DFT results

Crystal; Symmetry; System; Functional; Remark; Result
Cs3MnF5; I4/mcm; -; r²SCAN+U; -; max. atomic-sphere spin moment ms 4.02 μB
Hf4InC2P; P-6m2; -; r2SCAN; -; main component Vzz of the EFG tensor at P 0.01 ×10²¹ V/m²
bixbyite In2O3; Ia-3; C on O's site next to Sn on In's site; HSE06; "C_O–Sn_In(+7) has rearranged away from the named sites; C_O–Sn_In(+7) may not be converged; C_O–Sn_In(+5) may not be converged"; "(7+/5+) CTL above the VBM 0.55 eV; (7+/5+) CTL below the CBM 2.06 eV"
C8H12Cd2O11; P-1; -; r²SCAN+rVV10; -; enthalpy of formation -0.89 eV atom⁻¹